DFT results

With r²SCAN+rVV10, we obtain for monoclinic C7H14CuN4S2 (P2_1) a cell volume V (56 atoms) of 547.1 Å³.